First-principles data

Compound	Symmetry	Theory	Remark	Result	lab value
Cu5 Rh1 Y6	Cmmm, orthorhombic	r2SCAN	-	energy above hull 23 meV/atom; cohesive energy 4.47 eV/atom; states at Fermi level 0.65 per eV per atom; unenhanced Sommerfeld coefficient 18.4 mJ/(mol K²); density 6.40 g/cm³	-
Cr3 Si1	Pm3̄n, cubic	PBEsol+DMFT	-	electronic heat capacity coefficient γ 8.052 mJ/(mol K²)	-
LaPt4Cu	P-6m2	r2SCAN	-	energy above hull 14 meV/atom; cohesive energy 5.87 eV/atom; states at Fermi level 0.83 per eV per atom; unenhanced Sommerfeld coefficient 11.70 mJ/(mol K²); density 15.02 g/cm³; formation energy with spin-orbit coupling -0.755 eV/atom	-
amorphous 24.2Nb₂O₅–41HfO₂–34.8ZrO₂ (mol%)	-	r2SCAN+rVV10	a learned potential made the glass	vibrational entropy at 300 K 2.31 k_B per atom; zero-point energy 70.1 meV/atom	-
beta-PbO₂	-	r2SCAN	-	energy above hull 0.0 meV/atom; cohesive energy 3.80 eV/atom; states at Fermi level 0.04 per eV per atom; unenhanced Sommerfeld coefficient 0.30 mJ/(mol K²); density 9.39 g/cm³; formation energy with spin-orbit coupling -0.877 eV/atom	cohesive energy = 3.34 eV per atom (heats of formation), density = 9.38 g/cm³ (tetragonal), formation enthalpy = -277.4 kJ/mol (tetragonal, 298 K)
As3 Mn2 Ni5	Cmc2₁, orthorhombic	r2SCAN	-	energy above hull 62 meV/atom; cohesive energy 4.11 eV/atom; states at Fermi level 0.52 per eV per atom; unenhanced Sommerfeld coefficient 12.3 mJ/(mol K²); density 8.05 g/cm³	-
Bi1 O3 Y1	R3̄, rhombohedral	r2SCAN	-	vibrational entropy (50 K) 13.0 J/(mol K); vibrational entropy (100 K) 38.5 J/(mol K); vibrational entropy (200 K) 88.5 J/(mol K); vibrational entropy (298 K) 127.5 J/(mol K); vibrational entropy (600 K) 207.0 J/(mol K); vibrational entropy (1000 K) 269.0 J/(mol K)	-
Ge3 La1 V1	P6₃/mmc, hexagonal	r2SCAN	-	vibrational entropy (50 K) 15.0 J/(mol K); vibrational entropy (100 K) 54.5 J/(mol K); vibrational entropy (200 K) 121.5 J/(mol K); vibrational entropy (298 K) 167.0 J/(mol K); vibrational entropy (600 K) 251.5 J/(mol K); vibrational entropy (1000 K) 315.0 J/(mol K)	-
F9 Pb3 Sb1	P4/nmm, tetragonal	a learned potential, harmonic, at constant volume, without any electrons' part, on a structure that the potential relaxed and DFT didn't	-	harmonic heat capacity at 298 K by a learned potential 296 J/(mol K)	-
Ga5 Hf1 Rh1	P4/mmm, tetragonal	r2SCAN	-	energy above hull 0.0 meV/atom; cohesive energy 4.20 eV/atom; states at Fermi level 0.30 per eV per atom; unenhanced Sommerfeld coefficient 5.04 mJ/(mol K²); density 8.97 g/cm³; formation energy with spin-orbit coupling -0.483 eV/atom	-
Bi2 Pd2 Te1	Cmc2₁, orthorhombic	r2SCAN	-	energy above hull 88 meV/atom; cohesive energy 3.25 eV/atom; states at Fermi level 0.39 per eV per atom; unenhanced Sommerfeld coefficient 4.60 mJ/(mol K²); density 10.57 g/cm³; formation energy with spin-orbit coupling -0.206 eV/atom	-
Al3 C3 Sc4 Y2	C2/c, monoclinic	r2SCAN	-	energy above hull 69 meV/atom; cohesive energy 5.39 eV/atom; states at Fermi level 0.49 per eV per atom; unenhanced Sommerfeld coefficient 13.8 mJ/(mol K²); density 3.58 g/cm³	-